Computed values

According to r²SCAN+rVV10, HgGa2Se3S (P1) has a mean Bader atomic volume of mercury of 25.3 Å^3, a mean Bader atomic volume of gallium of 14.1 Å^3, a mean Bader atomic volume of selenium of 30.6 Å^3 and a mean Bader atomic volume of sulfur of 27.9 Å^3.

According to HSE06+SOC, n-type carriers in MgTiTeO6 (P-31c) has a max. power factor/τ (T = 300 K) of 5.6 ×10¹⁰ W/(m K² s), a max. power factor/τ (T = 600 K) of 16 ×10¹⁰ W/(m K² s) and a max. power factor/τ (T = 900 K) of 21 ×10¹⁰ W/(m K² s).

According to r²SCAN, the rhodium palladium silicide RhPdSi2 (Pmc21) has a resistivity × MFP, worst axis of 38.9 ×10⁻¹⁶ Ω m².

According to HSE06, the chromium technetium fluoride CrTcF6 (C2/m) has a calculated E_gap of 1.65 eV.

According to r²SCAN, Sr6LaPd17 (R3m) has a net magnetic moment μ of 0.00 Bohr magnetons per atom.

According to r²SCAN, the gallium titanium selenide GaTi5Se8 (P1) has a 4s-projected electron count per Ga site in the occupied bands of 1.8, a mean energy of the filled gallium 4s states measured from the Fermi level of -5.00 eV, a 4p-projected electron count per Ga site in the occupied bands of 1.0, a 3d-projected electron count per Ti site in the occupied bands of 2.8, a mean energy of the filled titanium 3d states measured from the Fermi level of -2.65 eV and a 4p-projected electron count per Se site in the occupied bands of 4.6.

According to r²SCAN, ScGa on AlGaAs2(001) has an interfacial energy γ of -0.54 J/m^2.

At the RPA+ on HSE06's orbitals level, Zn migration by the interstitial mechanism in Si3N4 (β-phase, charge 0) (remark: In this method r2SCAN's two structures are level within 0.03 eV, so they probably aren't its own minimum and saddle, and its own barrier may be higher; this method missed its lab check) shows a ΔEm ([0 0 1] direction) of 0.01 eV.

At the r²SCAN level, Ca2Ag5F12 (P-1) shows a m*_DOS (electrons) of 11 m0, a conduction-band effective DOS at 300 K of 9.3e+20 cm^-3, a ΔE to next CB (same spin) of 0.00 eV, an E_CBM(opposite spin) − E_CBM of 0.01 eV, an effective hole mass of 8.4 m0 and an effective hole mass for density of states calculations of 5.6 m0.

According to r²SCAN, Hf2GeSi (P21/m) has an electric field gradient Vzz at Ge of -6.16 ×10²¹ V/m², a η of the EFG at Ge of 0.94, an abs(CQ) for Ge of 29.2 MHz, a highest Ge NQR frequency of 4.50 MHz, an electric field gradient Vzz at Si of -1.95 ×10²¹ V/m² and a η of the EFG at Si of 0.08.

According to HSEsol, the sodium scandium selenide NaScSe2 (P3m1) has a calculated E_gap of 2.42 eV.

According to r²SCAN+rVV10, C14H8CuN6O2 (P-1) has an enthalpy of formation of 0.09 eV atom⁻¹.

At the r²SCAN level, the calcium bismuth rhodium oxide CaBiRhO6 (P-31c) shows a K/G of 2.26, a longitudinal speed of sound of 5.10 km/s, a shear wave velocity of 2.69 km/s, an average sound velocity of 3.01 km/s, a TD of 375 K and a minimum phonon thermal conductivity of 1.0 W/m-K.

At the r²SCAN+rVV10 level, the bismuth copper protactinium sulfide Bi2CuPaS6 (R3) shows an electron effective mass of 12.00 m0.

At the r²SCAN level, Pr4O4S3 (Amm2) shows a V/N of 19.6 Å^3/atom.

According to HSE06, AgPF6 (R-3m) has a calculated direct band gap of 5.84 eV, a calculated electronic band gap Eg with SOC included of 5.62 eV and a calculated smallest direct gap including spin–orbit coupling (SOC) of 5.64 eV.

According to r²SCAN, BaPtSi2 (Cmcm) has a dNN(Pt–Si) of 2.44 Å and a dNN(Ba–Si) of 3.30 Å.

At the r²SCAN+SOC level, the francium uranium sulfide Fr4US5 (I4) shows a spin splitting ΔEVB of 0.00 meV and a magnitude of the conduction-band spin splitting of 7 meV.

At the r²SCAN level, Ti2NiPtGa2 intermetallic (P-6m2) shows an electric field gradient Vzz at Ti of -3.71 ×10²¹ V/m², a η of the EFG at Ti of 0.03, an abs(CQ) for Ti of 22.2 MHz, a highest Ti NQR frequency of 4.75 MHz, an electric field gradient Vzz at Ni of 2.32 ×10²¹ V/m² and a η of the EFG at Ni of 0.05.

According to r²SCAN+rVV10 and r²SCAN, K2CuAs (Cmcm) has a wavenumber of the most intense infrared band of 254 1/cm, an integrated molar absorption coefficient of the strongest IR band of 85.3 km/mol, a total infrared absorption intensity of 400 km/mol and a highest infrared-active longitudinal optical mode frequency of 292 1/cm.

According to r²SCAN, Ta5Fe6Al intermetallic (Immm) has a resistivity × MFP, worst axis of 22.2 ×10⁻¹⁶ Ω m².

At the r²SCAN level, the yttrium chromium sulfide YCr2S4 (Imma) shows a V/N of 20.4 Å^3/atom.

According to r²SCAN, L12 LaSn3 (Pm-3m) has a mean Bader atomic volume of lanthanum of 23.0 Å^3 and a mean Bader atomic volume of tin of 29.2 Å^3.

At the r²SCAN+rVV10 level, the calcium nickel silicide Ca2NiSi (R3m) shows a shear modulus of 15.2 GPa, a modulus of elasticity in tension of 39.8 GPa, a Poisson's ratio (μ) of 0.31, a D_calc of 2.66 g/cc, a B of 32.2 GPa and a universal anisotropy of 3.9.